Computed values

Within DFT (PBEsol), Ta2Co3Al3 (space group P4mm) is found to have a volume of the conventional unit cell (Z = 1) of 107.9 Å³.
Within r2SCAN+U, CrVF5 (space group C2/c) is found to have a unit cell volume of 366.5 Å³, a number of formula units Z of 4 and a volume per atom of 13.09 Å³.
Within r2SCAN meta-GGA, Pd2SnAs (space group P21/c) is found to have a unit cell volume (16 atoms) of 294.4 Å³.
AgCdHgGaTe4 (space group I-4) was studied in AM05, where its conventional cell volume (16 atoms) equals 519.0 Å³.
Within DFT (PBE), CoCu (space group R-3m) is found to have a cell volume (hexagonal axes, Z = 3) of 68.99 Å³.
KInSe2 (space group C2/c) was studied in optB86b-vdW, where its unit cell volume equals 2031 Å³ and its number of atoms in the cell equals 64.
YAlN2 (space group P3m1) was studied in optB88-vdW, where its unit cell volume (Z = 2) equals 115.8 Å³.
Ti6Ir7Al16 (space group Fm-3m) was studied in r2SCAN meta-GGA, where its conventional cell volume (Z = 4) equals 1762 Å³ and its volume per atom equals 15.19 Å³.